NaBaZrBiO6 (F-43m) was studied in LDA, where its unit-cell volume equals 562.8 Å³, its number of formula units Z equals 4 and its volume per atom equals 14.07 Å³.
Within PBE, ZrTiO4 (P-4m2, No. 115) is found to have a conventional cell volume (6 atoms) of 64.93 Å³.
Within PET-MAD-S 1.6 (machine-learned potential), Y2ZnGa (Amm2, No. 38) is found to have a unit cell volume of 190.9 Å³, a number of atoms in the cell of 8 and a volume per atom of 23.86 Å³.
Within r2SCAN, TiGe15Te8Se8 (P1, No. 1) is found to have a volume of the unit cell of 823.0 Å³ and a number of formula units Z of 1.
Within PBEsol, Nb4CoS8 (P63/mmc) is found to have a unit cell volume (26 atoms) of 427.0 Å³.
PdPS (Pca21, No. 29) was studied in r2SCAN, where its unit cell volume (12 atoms) equals 200.9 Å³.
OsBi6O12 (R-3) was studied in r2SCAN, where its volume of the conventional unit cell (hexagonal axes) equals 861.9 Å³ and its number of atoms in the cell equals 57.
Ba8Pt3Ag (R-3m, No. 166) was studied in r2SCAN+rVV10, where its volume of the conventional unit cell (hexagonal axes) equals 1629 Å³ and its number of atoms in the cell equals 36.
Within r2SCAN+D3(BJ)-ATM, Ba4P2S (Cmce, No. 64) is found to have a cell volume of 1063 Å³ and a number of formula units Z of 4.
Within PBEsol, CdGeAsSb (Cc) is found to have a volume of the conventional unit cell of 445.3 Å³, a number of formula units Z of 4 and a volume per atom of 27.83 Å³.
Within r2SCAN, MgZn3S4 (Pmm2, No. 25) is found to have a volume of the unit cell (8 atoms) of 162.6 Å³.
BC8 Ge was studied in PBEsol, where its unit cell volume equals 335.7 Å³, its number of atoms in the cell equals 16 and its volume per atom equals 20.98 Å³.
CoNi2 (I41/amd, No. 141) was studied in MEAM (force field), where its cell volume (Z = 8) equals 264.0 Å³.
GeSe (Imm2, No. 44) was studied in PET-OMat-S (machine-learned potential), where its unit cell volume (Z = 6) equals 324.0 Å³.
Within r2SCAN+U, BiNiO4 (I41md, No. 109) is found to have a conventional cell volume of 281.8 Å³ and a number of formula units Z of 4.
Ta3NbTi2C6 (P3m1) was studied in LDA, where its conventional cell volume equals 126.2 Å³ and its number of atoms in the cell equals 12.
Within PBEsol, tetragonal SrC2 (I4/mmm) is found to have a cell volume V (Z = 2) of 112.0 Å³.
NaYAs2O7 (C2, No. 5) was studied in PET-OMAD-S (machine-learned potential), where its volume of the conventional unit cell equals 322.6 Å³ and its number of formula units Z equals 2.
Within r2SCAN, CsKSe (P42/mmc, No. 131) is found to have a volume of the conventional unit cell (6 atoms) of 269.6 Å³.
Within r2SCAN+rVV10, CuC2S2 (C2/m, No. 12) is found to have a volume of the conventional unit cell (Z = 6) of 439.2 Å³.
NdPd2Si2 (I4/mmm) was studied in r2SCAN, where its unit cell volume equals 176.8 Å³, its number of formula units Z equals 2 and its volume per atom equals 17.68 Å³.
Mg2SbN3 (Cmcm, No. 63) was studied in r2SCAN+rVV10, where its unit cell volume (Z = 4) equals 302.4 Å³.
Cd2Sn2AsP3 (P1) was studied in PBE, where its volume of the unit cell equals 215.5 Å³ and its number of formula units Z equals 1.
BiSb (R3m, No. 160) was studied in PET-MAD-S 1.6+D3(BJ) (machine-learned potential), where its volume of the unit cell (hexagonal axes, Z = 3) equals 199.5 Å³ and its volume per atom equals 33.25 Å³.